DFT results

ZrNi [Pnma]
functional: r2SCAN meta-GGA
unscreened free-electron (Drude) plasma energy: 3.28 eV
unscreened plasma energy (minimum over polarisation directions): 2.83 eV
lowest plasmon energy: 16.23 eV
solar absorptivity of the opaque material: 41 %
visible light transmittance of a 10 nm film: 21 %
width of the hyperbolic region: 0.00 eV